- tetragonal SrAgZnGa$_{2}$ (space group I$\bar{4}$m2, tetragonal): r2SCAN unit-cell volume 210.4 Å³, number of formula units Z 2
- GeAs2Te4 (space group R-3m): r2SCAN unit-cell volume (hexagonal axes) 606.3 Å³, number of atoms in the cell 21, volume per atom 28.87 Å³
- orthorhombic HfTaWMo (space group Cmm2, orthorhombic): AM05 unit-cell volume (Z = 2) 135.4 Å³
- CuBiTe3 (space group Cmc21): PET-OMAD-S+D3(BJ) (machine-learned potential) unit-cell volume (20 atoms) 601.1 Å³, volume per atom 30.05 Å³
- rhombohedral Co$_{2}$NbMoS$_{6}$ (space group R$\bar{3}$m, rhombohedral): r2SCAN+rVV10 unit-cell volume (hexagonal axes, Z = 24) 3938 Å³
- RhCoIr₂Ba₂B₄ (space group C222): r2SCAN unit-cell volume 341.2 Å³, number of atoms in the cell 20, volume per atom 17.06 Å³
- rock-salt niobium(III) nitride: PBEsol unit-cell volume (Z = 4) 83.52 Å³
- monoclinic Li$_{2}$TmScSe$_{4}$ (space group P2/m, monoclinic): r2SCAN unit-cell volume (Z = 1) 172.3 Å³, volume per atom 21.54 Å³